Simulation summary

DFT (r2SCAN) gives Y6Co2Au (Immm) an electronic density of states N(E_F) with SO coupling of 0.73 per eV per atom.